{"formula": "BaMnNpO5", "sg": "C2/c", "xc": "r2SCAN+U", "energy above hull (E_hull) [meV per atom]": 61, "mass per unit volume [g/cm3]": 6.34, "SOC-corrected formation energy [eV atom⁻¹]": -3.029}
{"formula": "tetragonal Ba2Bi", "sg": "P4/nmm, no. 129", "xc": "r2SCAN+rVV10", "energy above hull (E_hull) [meV per atom]": 25, "cohesive energy (E_coh) [eV atom⁻¹]": 3.34, "mass per unit volume [g/cm3]": 6.06, "SOC-corrected formation energy [eV atom⁻¹]": -0.987}
{"formula": "triclinic Cu2AuF8", "sg": "P-1, no. 2", "xc": "r2SCAN+rVV10", "energy above hull (E_hull) [meV per atom]": 33, "cohesive energy (E_coh) [eV atom⁻¹]": 3.27, "mass per unit volume [g/cm3]": 5.61, "SOC-corrected formation energy [eV atom⁻¹]": -1.538}
{"formula": "triclinic Ca2Cu(PO4)2", "sg": "P-1, no. 2", "xc": "r2SCAN", "energy above hull (E_hull) [meV per atom]": 0.0, "cohesive energy (E_coh) [eV atom⁻¹]": 5.55, "mass per unit volume [g/cm3]": 3.29}
{"formula": "triclinic Pb2AuI7", "sg": "P-1, no. 2", "xc": "r2SCAN+rVV10", "energy above hull (E_hull) [meV per atom]": 0.0, "cohesive energy (E_coh) [eV atom⁻¹]": 2.48, "mass per unit volume [g/cm3]": 6.48, "SOC-corrected formation energy [eV atom⁻¹]": -0.405}
{"formula": "monoclinic C15H13N3O2", "sg": "Pc, no. 7", "xc": "r2SCAN+rVV10", "energy above hull (E_hull) [meV per atom]": 326, "cohesive energy (E_coh) [eV atom⁻¹]": 5.04, "mass per unit volume [g/cm3]": 1.41}
{"formula": "MgRuSbO6", "sg": "P42nm", "xc": "r2SCAN", "energy above hull (E_hull) [meV per atom]": 40, "cohesive energy (E_coh) [eV atom⁻¹]": 4.77, "mass per unit volume [g/cm3]": 5.77, "SOC-corrected formation energy [eV atom⁻¹]": -1.697}
{"formula": "monoclinic ZnMoF6", "sg": "C2/m, no. 12", "xc": "r2SCAN+U+rVV10", "energy above hull (E_hull) [meV per atom]": 52, "mass per unit volume [g/cm3]": 4.51}
{"formula": "monoclinic Bi4V2O11", "sg": "Cm, no. 8", "xc": "r2SCAN", "energy above hull (E_hull) [meV per atom]": 17, "cohesive energy (E_coh) [eV atom⁻¹]": 4.79, "mass per unit volume [g/cm3]": 7.64, "SOC-corrected formation energy [eV atom⁻¹]": -1.757}
{"formula": "monoclinic Rb2Mo2O5(C2O4)2·2H2O", "sg": "P2_1/c, no. 14", "xc": "r2SCAN+U+rVV10", "energy above hull (E_hull) [meV per atom]": 92, "mass per unit volume [g/cm3]": 3.06}
{"formula": "orthorhombic In5As3Se3", "sg": "Pmm2, no. 25", "xc": "r2SCAN+rVV10", "energy above hull (E_hull) [meV per atom]": 15, "cohesive energy (E_coh) [eV atom⁻¹]": 3.26, "mass per unit volume [g/cm3]": 5.39}
{"formula": "orthorhombic NaLiTl2Te2", "sg": "Ibam, no. 72", "xc": "r2SCAN+rVV10", "energy above hull (E_hull) [meV per atom]": 51, "cohesive energy (E_coh) [eV atom⁻¹]": 2.78, "mass per unit volume [g/cm3]": 6.41, "SOC-corrected formation energy [eV atom⁻¹]": -0.664}
{"formula": "La7TcBr12", "sg": "R-3", "xc": "r2SCAN+rVV10", "energy above hull (E_hull) [meV per atom]": 17, "cohesive energy (E_coh) [eV atom⁻¹]": 4.57, "mass per unit volume [g/cm3]": 4.78}
{"formula": "Ag2ZrCl6", "sg": "R-3", "xc": "r2SCAN+rVV10", "energy above hull (E_hull) [meV per atom]": 0.0, "cohesive energy (E_coh) [eV atom⁻¹]": 3.75, "mass per unit volume [g/cm3]": 3.97}
{"formula": "triclinic vanadium sesquioxide", "sg": "P-1, no. 2", "xc": "r2SCAN+U", "energy above hull (E_hull) [meV per atom]": 29, "mass per unit volume [g/cm3]": 4.79, "measured": "V2O3 (R-3c): density 4.87 g/cm³ (293 K)"}
{"formula": "Li2InAlF6", "sg": "Imm2", "xc": "r2SCAN", "energy above hull (E_hull) [meV per atom]": 57, "cohesive energy (E_coh) [eV atom⁻¹]": 4.59, "mass per unit volume [g/cm3]": 3.49}
{"formula": "orthorhombic KYPaS4", "sg": "Imma, no. 74", "xc": "r2SCAN+rVV10", "energy above hull (E_hull) [meV per atom]": 111, "cohesive energy (E_coh) [eV atom⁻¹]": 5.47, "mass per unit volume [g/cm3]": 3.92, "SOC-corrected formation energy [eV atom⁻¹]": -1.976}
{"formula": "rhombohedral CsInAl2Br8", "sg": "R-3, no. 148", "xc": "r2SCAN+rVV10", "energy above hull (E_hull) [meV per atom]": 8, "cohesive energy (E_coh) [eV atom⁻¹]": 3.27, "mass per unit volume [g/cm3]": 3.74}
{"formula": "rhombohedral Fr4ZnP2", "sg": "R-3m, no. 166", "xc": "r2SCAN+rVV10", "energy above hull (E_hull) [meV per atom]": 0.0, "mass per unit volume [g/cm3]": 5.53, "SOC-corrected formation energy [eV atom⁻¹]": -0.474}
{"formula": "rhombohedral UHSBr", "sg": "R3m, no. 160", "xc": "r2SCAN+rVV10", "energy above hull (E_hull) [meV per atom]": 95, "cohesive energy (E_coh) [eV atom⁻¹]": 4.56, "mass per unit volume [g/cm3]": 6.94, "SOC-corrected formation energy [eV atom⁻¹]": -1.345}
{"formula": "triclinic C16H16O4S", "sg": "P-1, no. 2", "xc": "r2SCAN+rVV10", "energy above hull (E_hull) [meV per atom]": 175, "cohesive energy (E_coh) [eV atom⁻¹]": 4.98, "mass per unit volume [g/cm3]": 1.50}
{"formula": "(B2H4Br2)(H2)", "sg": "P-1", "xc": "r2SCAN+rVV10", "energy above hull (E_hull) [meV per atom]": 0.0, "cohesive energy (E_coh) [eV atom⁻¹]": 3.14, "mass per unit volume [g/cm3]": 2.07}
{"formula": "Rb3Ca2PaSe6", "sg": "C2/m", "xc": "r2SCAN+rVV10", "energy above hull (E_hull) [meV per atom]": 0.0, "cohesive energy (E_coh) [eV atom⁻¹]": 4.36, "mass per unit volume [g/cm3]": 4.66, "SOC-corrected formation energy [eV atom⁻¹]": -1.870}
{"formula": "trigonal Tl3MgCd2F9", "sg": "P-3m1, no. 164", "xc": "r2SCAN", "energy above hull (E_hull) [meV per atom]": 0.0, "cohesive energy (E_coh) [eV atom⁻¹]": 3.74, "mass per unit volume [g/cm3]": 7.27, "SOC-corrected formation energy [eV atom⁻¹]": -2.494}
{"formula": "orthorhombic CsSiH5", "sg": "Imma, no. 74", "xc": "r2SCAN", "energy above hull (E_hull) [meV per atom]": 45, "cohesive energy (E_coh) [eV atom⁻¹]": 2.57, "mass per unit volume [g/cm3]": 2.64}
{"formula": "rhombohedral Ba2La2MgTi3O12", "sg": "R-3m, no. 166", "xc": "r2SCAN", "energy above hull (E_hull) [meV per atom]": 23, "cohesive energy (E_coh) [eV atom⁻¹]": 6.55, "mass per unit volume [g/cm3]": 6.09}
{"formula": "monoclinic CaLa2HfO6", "sg": "P2_1/c, no. 14", "xc": "r2SCAN", "energy above hull (E_hull) [meV per atom]": 0.0, "cohesive energy (E_coh) [eV atom⁻¹]": 7.02, "mass per unit volume [g/cm3]": 6.79, "SOC-corrected formation energy [eV atom⁻¹]": -3.684}
{"formula": "monoclinic Th(AsO4)Cl", "sg": "C2/m, no. 12", "xc": "r2SCAN", "energy above hull (E_hull) [meV per atom]": 0.0, "cohesive energy (E_coh) [eV atom⁻¹]": 5.60, "mass per unit volume [g/cm3]": 5.60, "SOC-corrected formation energy [eV atom⁻¹]": -2.537}
{"formula": "trigonal KCoIO6", "sg": "P312, no. 149", "xc": "r2SCAN", "energy above hull (E_hull) [meV per atom]": 15, "cohesive energy (E_coh) [eV atom⁻¹]": 3.57, "mass per unit volume [g/cm3]": 4.11, "SOC-corrected formation energy [eV atom⁻¹]": -0.909}
{"formula": "monoclinic AgSnAsSe3", "sg": "P2_1/m, no. 11", "xc": "r2SCAN+rVV10", "energy above hull (E_hull) [meV per atom]": 97, "cohesive energy (E_coh) [eV atom⁻¹]": 3.15, "mass per unit volume [g/cm3]": 6.19, "SOC-corrected formation energy [eV atom⁻¹]": -0.175}
{"formula": "CuFeBr2Cl2", "sg": "P1", "xc": "r2SCAN+U+rVV10", "energy above hull (E_hull) [meV per atom]": 92, "mass per unit volume [g/cm3]": 3.77}
{"formula": "KMnSnI5", "sg": "C2/c", "xc": "r2SCAN+U+rVV10", "energy above hull (E_hull) [meV per atom]": 58, "mass per unit volume [g/cm3]": 4.09, "SOC-corrected formation energy [eV atom⁻¹]": -0.865}